First-principles data

Task: estimate the r2SCAN+rVV10 with HSE06 band edges result for the Te$_\text{Cd}$ defect in Cd$_{4}$Te$_{3}$Se [R3m, No. 160] (site 3a: 0 0 0.74).
Answer: (−1/−2) charge transition level above the VBM 1.08 eV and (−1/−2) charge transition level below the CBM 0.11 eV

Task: estimate the HSE06 result for the Fe$_\text{Ti}$ defect in anatase TiO$_{2}$ [I4$_{1}$/amd, No. 141].
Answer: (+2/+1) charge transition level above the VBM 0.77 eV, (+2/+1) charge transition level below the CBM 2.90 eV, (+1/0) charge transition level above the VBM 0.84 eV, (+1/0) charge transition level below the CBM 2.84 eV, (0/−1) charge transition level above the VBM 0.96 eV and (0/−1) charge transition level below the CBM 2.71 eV

Task: estimate the DD-RSH-CAM result for As vacancy in Ti2RhIrAs2 [Pm] (site 1b at 0.12 0.5 0.88) (remark: further charges may be stable).
Answer: (−2/−3) charge transition level above the VBM 1.28 eV and (−2/−3) charge transition level below the CBM 0.29 eV

Task: estimate the r2SCAN+rVV10 with HSE06 band edges result for Li on Cd's site in chalcopyrite CdSnAs2 [I-42d].
Answer: (0/−1) charge transition level above the VBM 0.02 eV and (0/−1) charge transition level below the CBM 0.25 eV

Task: estimate the HSE06 result for the Zr$_\text{Lu}$ defect in Lu$_{2}$Ti$_{4}$O$_{11}$ [C2/c, No. 15] (remark: further charges may be stable).
Answer: (+1/0) charge transition level above the VBM 4.15 eV and (+1/0) charge transition level below the CBM 0.66 eV

Task: estimate the HSE06 result for the Fe$_\text{Li}$ defect in Li$_{8}$N$_{2}$Se [I4$_{1}$md, No. 109] (site 4a: 0 0 0.42).
Answer: (+2/+1) charge transition level above the VBM 0.64 eV, (+2/+1) charge transition level below the CBM 2.36 eV, (+1/0) charge transition level above the VBM 1.61 eV and (+1/0) charge transition level below the CBM 1.39 eV

Task: estimate the r2SCAN with HSE06 band edges result for the S$_\text{O}$ defect in OII-HfO$_{2}$ (4c site (0.48, 0.25, 0.84)) (remark: further charges may be stable).
Answer: (+4/+2) charge transition level above the VBM 1.17 eV, (+4/+2) charge transition level below the CBM 3.81 eV, (+2/0) charge transition level above the VBM 1.46 eV and (+2/0) charge transition level below the CBM 3.52 eV

Task: estimate the DD-RSH-CAM result for N vacancy in C4H4BrN2NaO3 [C2/c] (site 8f at 0.25 0.49 0.99).
Answer: (+1/0) charge transition level above the VBM 2.66 eV, (+1/0) charge transition level below the CBM 4.11 eV, (0/−1) charge transition level above the VBM 4.78 eV and (0/−1) charge transition level below the CBM 2.00 eV

Task: estimate the r2SCAN with HSE06 band edges result for vanadium replacing silicon in SiP$_{2}$O$_{7}$ [P6$_{3}$/m, No. 176].
Answer: (−2/−3) charge transition level above the VBM 7.80 eV

Task: estimate the r2SCAN with HSE06 band edges result for the Zr$_\text{La}$ defect in LaCuOSe [P4/nmm, No. 129] (remark: further charges may be stable).
Answer: (+1/0) charge transition level above the VBM 1.83 eV and (+1/0) charge transition level below the CBM 0.89 eV

Task: estimate the HSE06 result for the H$_\text{i}$ defect in Ba$_{2}$AlNbO$_{6}$ [Fm$\bar{3}$m, No. 225] (remark: further charges may be stable).
Answer: (+1/0) charge transition level above the VBM 3.77 eV and (+1/0) charge transition level below the CBM 0.72 eV

Q: What does HSE06 give for the H$_\text{i}$ defect in LiCl·H$_{2}$O [Cmcm, No. 63]?
A: The (+1/−1) charge transition level above the VBM is 3.79 eV and the (+1/−1) charge transition level below the CBM is 3.15 eV.

Task: estimate the HSE06 result for the F$_\text{O}$ defect in BaCO$_{3}$ [Pmmn, No. 59] (on the 4e position, fractional coordinates 0.25, 0.55, 0.63) (remark: further charges may be stable).
Answer: (+1/−1) charge transition level above the VBM 3.66 eV and (+1/−1) charge transition level below the CBM 2.81 eV

Task: estimate the r2SCAN+rVV10 with HSE06 band edges result for the Br$_\text{i}$ defect in Cs$_{2}$RbGe$_{2}$Br$_{7}$ [C2/m, No. 12] (remark: further charges may be stable).
Answer: (0/−1) charge transition level above the VBM 0.21 eV and (0/−1) charge transition level below the CBM 1.56 eV

Q: What does r2SCAN+rVV10 with HSE06 band edges give for P vacancy in Nb2PS10 [P21212] (remark: further charges may be stable)?
A: The (0/−1) charge transition level above the VBM is 1.12 eV and the (0/−1) charge transition level below the CBM is 1.24 eV.

Q: What does r2SCAN with HSE06 band edges give for the F$_\text{Se}$ defect in Al$_{2}$GeSe [I$\bar{4}$2d, No. 122]?
A: The (+1/−1) charge transition level above the VBM is 1.05 eV and the (+1/−1) charge transition level below the CBM is 0.76 eV.